Computed values

crystal & symmetry & method & result \\
\hline
CaPd8Al4 & I4/mmm & DFT-PBE & unit cell volume (Z = 2) 417.6 Å³ \\
Cs2KAlI6 & Fm-3m & DFT-PBEsol & unit cell volume 1743 Å³; number of formula units Z 4; volume per atom 43.57 Å³ \\
Ge$_2$PbSi & #115 & DFT-PBEsol & volume of the conventional unit cell (Z = 1) 103.3 Å³ \\
S$_8$Sb$_2$Sc$_2$Sn & #12 & HSE06+D3 & cell volume V 629.7 Å³; number of atoms in the cell 26; volume per atom 24.22 Å³ \\
Co$_3$IrNi$_2$Rh$_2$ & #12 & DFT-PBEsol & conventional cell volume (Z = 2) 188.3 Å³ \\
CuRuSnZn & #216 & OFR2 & volume of the unit cell (Z = 4) 235.4 Å³ \\
Au2Hg2Sc2TeS5 & P1 & DFT-r2SCAN & volume of the unit cell 311.5 Å³; number of atoms in the cell 12 \\
Ge$_5$Sn$_3$ & #215 & PET-OMat-S (machine-learned potential) & unit cell volume (8 atoms) 227.8 Å³ \\